DFT results

Formula, Space group, Theory, Result
Au9Li2Cu, Cmmm, PBEsol, unit cell volume (Z = 2) 376.0 Å³
C16H10O6, P21/c, r²SCAN+rVV10, unit cell volume 610.6 Å³; number of atoms in the cell 64
FeSeBr, Pca21, r²SCAN+rVV10, unit cell volume 321.6 Å³; number of atoms in the cell 12
PtBeSi, Pnma, r²SCAN, unit-cell volume (Z = 4) 158.5 Å³
In2As3Sc3N8, Pm, r²SCAN, unit-cell volume 242.7 Å³; number of formula units Z 1
RhSn2, I4/mcm, r²SCAN+rVV10, volume of the unit cell 233.5 Å³; number of atoms in the cell 12; volume per atom 19.46 Å³
TiNb2N, P4/nmm, HSE06, conventional cell volume 111.6 Å³; number of formula units Z 2; volume per atom 13.94 Å³
Ga2AlAs3, I-4m2, PBE, unit cell volume 284.1 Å³; number of formula units Z 2
CaScCu2Al2, P-3m1, HSE06, unit cell volume (Z = 1) 117.5 Å³
YSb2O4Br, P4/mmm, PBEsol, unit-cell volume (8 atoms) 126.9 Å³
VPt6Sn, P4/mmm, r²SCAN, volume of the conventional unit cell (Z = 1) 124.6 Å³
Y4Ag2ZnAl, R-3m, PBEsol, cell volume (hexagonal axes) 549.2 Å³; number of formula units Z 3
W3Ru, Immm, MS-PBEl, conventional cell volume 122.7 Å³; number of atoms in the cell 8
ordered CdSe0.2Te0.8, I-4, PET-OMat-S+D3(BJ) (machine-learned potential), volume of the conventional unit cell 668.3 Å³; number of atoms in the cell 20; volume per atom 33.42 Å³
villiaumite (NaF), -, PBE, unit cell volume 103.6 Å³; number of atoms in the cell 8
Hf2GeO6, C2/c, PBE, volume of the conventional unit cell 398.9 Å³; number of atoms in the cell 36; volume per atom 11.08 Å³